## triclinic C<sub>12</sub>H<sub>10</sub>CoN<sub>8</sub> (space group P-1)
r2SCAN+rVV10 results
n(Co 3d) per atom summed over filled states: 7.3
occupied Co 3d band centre relative to the VBM: -2.01 eV
n(C 2p) per atom summed over filled states: 2.6
occupied C 2p band centre relative to the VBM: -5.65 eV
n(N 2p) per atom summed over filled states: 3.3
occupied N 2p band centre relative to the VBM: -5.32 eV